First-principles data

At the r2SCAN level, H-LaBO3 (space group P21/m) shows a volume of the unit cell (Z = 2) of 128.4 Å³. According to r²SCAN+rVV10, BaCdTe2 (space group P3m1) has a cell volume V of 158.0 Å³ and a number of atoms in the cell of 4. At the PBE level, Cd3TeSe2 (space group Cmc21) shows a unit-cell volume of 764.8 Å³ and a number of formula units Z of 4. At the PBEsol level, Mn4As3 (space group C2/m) (remark: not the ground state) shows a unit-cell volume (Z = 4) of 383.9 Å³ and a volume per atom of 13.71 Å³. At the r2SCAN level, SrLaCuGe3 (space group Fmmm) shows a unit cell volume of 1109 Å³ and a number of formula units Z of 8. According to OFR2, ScTiCuGa (space group P4mm) has a conventional cell volume of 64.10 Å³, a number of atoms in the cell of 4 and a volume per atom of 16.03 Å³. At the r2SCAN level, RbMgCuSe2 (space group Cmme) shows a volume of the unit cell (Z = 4) of 544.0 Å³. According to PBEsol, Cs2MgPb (space group Cmcm) has a conventional cell volume of 745.2 Å³ and a number of atoms in the cell of 16. At the SevenNet-l3i5 (machine-learned potential) level, HfZr2N4 (space group Cm) shows a cell volume of 191.6 Å³ and a number of atoms in the cell of 14. According to r2SCAN, CsGdOs4Si2As2 (space group P4/mmm) has a cell volume V (10 atoms) of 208.3 Å³. According to r2SCAN, NaAlS2 (space group I-42d) has a volume of the unit cell of 360.3 Å³, a number of atoms in the cell of 16 and a volume per atom of 22.52 Å³. At the PBEsol level, PtSi (space group P4/nmm) shows a unit-cell volume (Z = 2) of 57.29 Å³. At the PBEsol level, hexagonal yttrium monoaluminate (space group P6_3/mmc) shows a volume of the unit cell of 116.8 Å³ and a number of atoms in the cell of 10. At the r2SCAN level, ScCoAl2 (space group P4/mmm) shows a unit cell volume (4 atoms) of 60.75 Å³. According to r2SCAN, Li3Bi2O2F5 (space group Cmc2_1) has a unit cell volume (Z = 4) of 601.4 Å³ and a volume per atom of 12.53 Å³. According to PET-OMat-S (machine-learned potential), NbWO5 (space group C2/c) has a volume of the conventional unit cell of 361.5 Å³ and a number of atoms in the cell of 28.